First-principles data

## SrNb5O8 (P4/m)
DFT (r2SCAN) results
states at the Fermi level: 0.13 per eV per atom